We ran r²SCAN on Cs2Gd4Cu4S9 (space group C2/m, #12) and found that its convex hull distance ΔE_hull is 6 meV/atom, its cohesive energy of the solid is 4.75 eV atom⁻¹ and its density is 5.45 g/cm^3.

We ran r²SCAN+U on NaMnCrO4 (space group Imma, #74) and found that its shear modulus of elasticity is 56 GPa and its E is 150 GPa.

We ran HSE06 on CdY2GaO (space group P4/mmm, #123) (remark: doubtful: it includes the strain energy of another functional's geometry) and found that its formation energy per atom is -1.20 eV atom⁻¹.

When Mo2AlSb3 (space group P-4m2, #115) (in the Nb2AlSb3 lattice) is calculated with rSCAN, the near-Fermi-level density of states (DOS, window half-width ≈ 0.2 eV) is 0.797 states/eV per atom.